{"compound": "ordered Na₀.₅Li₀.₅InI₂", "space_group": "P2/m", "method": "r2SCAN+rVV10 shifted to the HSE06 gap", "b-axis refractive index at 589 nm": 2.40, "real part of the refractive index for E ∥ a at 589 nm": 2.40, "RI (λ = 589 nm, ⊥ ab plane)": 2.55}